DFT results

PET-OMat-S (machine-learned potential) gives tetragonal KAu₂P [I-42d, #122] a volume of the unit cell (Z = 4) of 515.3 Å³. HSE06 gives tetragonal CuO [P4₂/mmc, #131] a volume of the unit cell (Z = 2) of 43.49 Å³ and a volume per atom of 10.87 Å³. r2SCAN+rVV10 gives MgBe4TeSe4 [P21] a volume of the unit cell of 394.0 Å³, a number of atoms in the cell of 20 and a volume per atom of 19.70 Å³. r²SCAN gives tetragonal Zr₃RuCd₂ [P4/mmm, #123] a volume of the unit cell of 121.2 Å³ and a number of atoms in the cell of 6. r²SCAN predicts that K2Cu3Br5 [C2/m] has a volume of the unit cell of 512.0 Å³ and a number of atoms in the cell of 20. GGA-PBEsol predicts that hexagonal TaMoInC [P-6m2, #187] has a volume of the unit cell (8 atoms) of 118.9 Å³ and a volume per atom of 14.86 Å³. HSE06 predicts that orthorhombic Nb₆Cu₃Ag [Amm2, #38] has a volume of the unit cell (Z = 2) of 324.0 Å³. r²SCAN predicts that triclinic Sr₆Mo₅O₂₀(AsO₄) [P-1, #2] has a volume of the unit cell of 1047 Å³ and a number of formula units Z of 2. GGA-PBE gives SnSi5C4Ge2 [P3m1] a volume of the unit cell of 175.9 Å³, a number of formula units Z of 1 and a volume per atom of 14.65 Å³. MACE-MPA-0 (machine-learned potential) gives orthorhombic SrCaRhAgN [Pmmm, #47] a volume of the unit cell (5 atoms) of 105.8 Å³ and a volume per atom of 21.16 Å³. GFN1-xTB (tight binding) gives cubic Sn₅Si₃ [P-43m, #215] a volume of the unit cell of 231.5 Å³, a number of formula units Z of 1 and a volume per atom of 28.94 Å³. r²SCAN predicts that cubic Ca₃GeN [Pm-3m, #221] has a volume of the unit cell (5 atoms) of 110.1 Å³. r²SCAN gives MgAg3Ga3 [R-3m] a volume of the unit cell (hexagonal axes) of 795.3 Å³ and a number of formula units Z of 6. MACE-MPA-0 (machine-learned potential) gives Nb8Rh [Fmmm] a volume of the unit cell (36 atoms) of 636.6 Å³. TM gives HfFeSb [P63mc] a volume of the unit cell of 104.3 Å³, a number of formula units Z of 2 and a volume per atom of 17.39 Å³. r²SCAN gives Mg2Pt2Ga [C2/c] a volume of the unit cell of 350.4 Å³ and a number of formula units Z of 4. vdW-DF3-opt1 predicts that monoclinic Ir₂SeSF₂ [Pm, #6] has a volume of the unit cell of 98.78 Å³ and a number of atoms in the cell of 6. r²SCAN gives orthorhombic HfCr₂N [Cmmm, #65] a volume of the unit cell (Z = 2) of 97.88 Å³. GGA-PBEsol predicts that α-quartz GeO2 [P3221] has a volume of the unit cell of 122.6 Å³ and a number of formula units Z of 3. r²SCAN predicts that trigonal HgMg₂S₂Te [P3m1, #156] has a volume of the unit cell (6 atoms) of 160.5 Å³. PET-OMat-S (machine-learned potential) predicts that tetragonal CoPtSi [P4/nmm, #129] has a volume of the unit cell (6 atoms) of 77.37 Å³ and a volume per atom of 12.90 Å³. r²SCAN predicts that orthorhombic BaRh₅Sb₃ [Cmcm, #63] has a volume of the unit cell (36 atoms) of 737.3 Å³. GGA-PBEsol gives monoclinic LiAsSe₂ [Cm, #8] a volume of the unit cell of 164.6 Å³, a number of formula units Z of 2 and a volume per atom of 20.57 Å³. LDA predicts that tetragonal TiGeO₄ [P-4m2, #115] has a volume of the unit cell of 56.67 Å³ and a number of formula units Z of 1.